Zr2TiCN2 [P3m1] | PBEsol+DMFT | electronic heat capacity coefficient γ 4.992 mJ/(mol K²)
TiOsFeAl [No. 216], ε_biax = +3.6% in the (001) plane | PBEsol+DMFT | electronic heat capacity coefficient γ 13.548 mJ/(mol K²)
NiAgIn [No. 216] | PBEsol+DMFT | electronic heat capacity coefficient γ 4.563 mJ/(mol K²)
ZrNi2Ge2 [No. 139] | PBEsol+DMFT | electronic heat capacity coefficient γ 6.810 mJ/(mol K²)
Ni3GeSe4 [I-42m], (100) surface, 5.4 Å film | PBEsol+DMFT | electronic heat capacity coefficient γ 18.576 mJ/(mol K²)
Ti6O [P-31m] | PBEsol+DMFT | electronic heat capacity coefficient γ 13.531 mJ/(mol K²)
TaTiCoIn [P4mm], on the lattice of HfTiCoIn | PBEsol+DMFT | electronic heat capacity coefficient γ 25.488 mJ/(mol K²)
HfZrV2Se8 [No. 10], 4 GPa | PBEsol+DMFT | electronic heat capacity coefficient γ 44.48 mJ/(mol K²)
Mn2Ga2AlIn [Amm2] | PBEsol+DMFT | electronic heat capacity coefficient γ 64.50 mJ/(mol K²)
WPd2Se6 [No. 12] | PBEsol+DMFT | electronic heat capacity coefficient γ 14.769 mJ/(mol K²)
V6Pb2O [No. 164] | PBEsol+DMFT | electronic heat capacity coefficient γ 19.854 mJ/(mol K²)
Ti3Pd13 [No. 187] | PBEsol+DMFT | electronic heat capacity coefficient γ 21.82 mJ/(mol K²)
Cs2MoBr5I [I4mm], -1.5% biaxial strain in the (001) plane | PBEsol+DMFT (remark: doubtful: the differences between the cells may be largely numerical noise or rounding) | electronic heat capacity coefficient γ 135.18 mJ/(mol K²)
Zr2OsCo [R-3m], +3% biaxial strain in the (110) plane | PBEsol+DMFT (remark: not the ground state) | electronic heat capacity coefficient γ 19.052 mJ/(mol K²)
Nb2AlN [No. 194] | PBEsol+DMFT | electronic heat capacity coefficient γ 2.692 mJ/(mol K²)
NbIrAgAl [No. 216] | PBEsol+DMFT | electronic heat capacity coefficient γ 1.320 mJ/(mol K²)
Mo2VC [No. 194] | PBEsol+DMFT | electronic heat capacity coefficient γ 15.068 mJ/(mol K²)
Mg4CuSe5 [Immm] | PBEsol+DMFT | electronic heat capacity coefficient γ 5.89 mJ/(mol K²)
HfTi2O [No. 65] | PBEsol+DMFT | electronic heat capacity coefficient γ 5.944 mJ/(mol K²)
Hf2Nb2C3 [No. 12] | PBEsol+DMFT | electronic heat capacity coefficient γ 5.299 mJ/(mol K²)
Zr6PdBi2 [No. 189] | PBEsol+DMFT | electronic heat capacity coefficient γ 15.588 mJ/(mol K²)
TiW2Al6 [No. 21], 9 GPa | PBEsol+DMFT | electronic heat capacity coefficient γ 19.404 mJ/(mol K²)
MoRh6Sn [No. 123] | PBEsol+DMFT | electronic heat capacity coefficient γ 12.960 mJ/(mol K²)
CoPd4Al5 [P4/mmm] | PBEsol+DMFT | electronic heat capacity coefficient γ 15.53 mJ/(mol K²)
YNiCu [No. 51] | PBEsol+DMFT | electronic heat capacity coefficient γ 6.411 mJ/(mol K²)
Nb4TaC5 [No. 87] | PBEsol+DMFT | electronic heat capacity coefficient γ 8.71 mJ/(mol K²)
YPdGa2(010) [No. 63], film 15.0 angstroms in thickness | PBEsol+DMFT | electronic heat capacity coefficient γ 4.892 mJ/(mol K²)
MgLa2CoC [No. 123], 8 GPa | PBEsol+DMFT | electronic heat capacity coefficient γ 9.375 mJ/(mol K²)
Mn2Fe4Ni(0001) [No. 166], film 13.9 angstroms in thickness | PBEsol+DMFT | electronic heat capacity coefficient γ 100.87 mJ/(mol K²)
TiCo5Pt4 [No. 123], at the lattice parameters of TiCo5Al4 | PBEsol+DMFT | electronic heat capacity coefficient γ 133.1 mJ/(mol K²)
RhSi2 [No. 140] | PBEsol+DMFT | electronic heat capacity coefficient γ 2.187 mJ/(mol K²)
TaMo2S4 [No. 12] | PBEsol+DMFT | electronic heat capacity coefficient γ 5.166 mJ/(mol K²)